Simulation summary

ordered SnS1.5Se0.5 in Imm2, No. 44 | PET-OMat-S (machine-learned potential) | cell volume (24 atoms) 603.5 Å³ | volume per atom 25.14 Å³
C2Si5 in Imma | PET-OMat-S (machine-learned potential) | unit cell volume 534.3 Å³ | number of formula units Z 4 | volume per atom 19.08 Å³
Ti4PtSi3 in Pm | DFT (PBE) | cell volume V (Z = 1) 125.6 Å³
BAlP2 in P-4m2, No. 115 | r2SCAN meta-GGA | unit cell volume (4 atoms) 63.64 Å³
SnSiO4 in Pc, No. 7 | DFT (PBEsol) | cell volume V 207.4 Å³ | number of formula units Z 2
Ba3HfZr2O9 in Cmmm | DFT (PBEsol) | unit-cell volume (30 atoms) 435.2 Å³
In2GaPSb2 in P3m1, No. 156 | PBEsol+D3(BJ) | cell volume (12 atoms) 340.0 Å³
Zr2InMg in P4/mmm | BLYP | volume of the unit cell 92.31 Å³ | number of atoms in the cell 4 | volume per atom 23.08 Å³
L10 FeNi in P4/mmm, No. 123 | EAM (force field) | unit-cell volume (2 atoms) 20.64 Å³
Sr2YAg5Se6 in C2/m, No. 12 | r2SCAN meta-GGA | cell volume 691.3 Å³ | number of atoms in the cell 28
Ga4AsPSb2 in P-1 | r2SCAN meta-GGA | cell volume 165.3 Å³ | number of formula units Z 1
TiW6 in R-3, No. 148 | EAM (force field) | conventional cell volume (hexagonal axes, 21 atoms) 338.3 Å³